DFT results

- Rb2Na3TlI6 [C2/m, No. 12]: r2SCAN+rVV10 Bader volume averaged over Rb sites 29.4 Å³, Bader volume averaged over Na sites 10.6 Å³, Bader volume averaged over Tl sites 34.8 Å³, Bader volume averaged over I sites 57.2 Å³
- HfMoO4 [C2/m, No. 12]: r2SCAN+U antiferromagnetic transition temperature 63 K, molecular-field ordering temperature 163 K, paramagnetic Curie temperature θp 134 K